Task: estimate the r²SCAN result for Ca₇AuSn₁₆O₃₂ [Cm, monoclinic].
Answer: density 5.58 g/cm³, energy above the convex hull of competing phases 159 meV per atom and cohesive energy of the solid 4.84 eV/atom

Task: estimate the r2SCAN+U result for SrMnO3 [Pm-3m].
Answer: highest phonon frequency ω_max 796 1/cm, maximum longitudinal phonon frequency at the Gamma point 702 1/cm, ⟨ωph⟩ 327 1/cm, ΘD from the first moment of the phonon DOS 628 K, largest phonon band gap 111 1/cm and vibrational zero-point energy 60.8 meV per atom

Q: What does r2SCAN+rVV10 give for NaZn₂GaCl₆ [C2/c, monoclinic]?
A: The electron effective mass mn* (density of states) is 4.0 m_e, the electron effective density of states (Nc) at room temperature is 2e+20 cm⁻³, the spacing of the two lowest CBs is 0.11 eV, the effective hole mass is 2.6 m_e, the effective hole mass for density of states calculations is 5.2 m_e and the VB effective density of states at room temperature is 3e+20 cm⁻³.

Q: What does PET-OMat-S (machine-learned potential) give for In₆AlSb₇ [R3m, rhombohedral] (remark: without LO-TO splitting)?
A: The ω_max(Γ) is 293 1/cm.